Crystal  Symmetry  System  Functional  Result
zinc-blende InP  F-43m  Sn on P's site  r²SCAN+rVV10 with HSE06 band edges  (0/+) defect level above the top of the valence band 0.27 eV; (0/+) defect level below the bottom of the conduction band 1.14 eV; (-/0) defect level above the top of the valence band 0.68 eV; (-/0) defect level below the bottom of the conduction band 0.73 eV
ZnGa3ON3  P1, #1  Zn vacancy, 1a (0.16, 0.82, 0.25)  r²SCAN with HSE06 band edges  (2-/-) defect level above the top of the valence band 1.84 eV; (2-/-) defect level below the bottom of the conduction band 0.77 eV